Simulation summary

compound & system & functional & binding energy of an extra fluorine atom to the host lattice [eV] & volume occupied by a single inserted F atom [Å3] & net cell magnetic moment change ΔM for one added F atom [Bohr magnetons] \\
\hline
antiperovskite Sc₃InN & point defect Fᵢ & revTPSS & 3.04 & 7.3 & 0.00 \\
ZrCuSiAs-type LaMnAsO & point defect Fᵢ & r2SCAN meta-GGA & 2.35 & 14.6 & 0.00 \\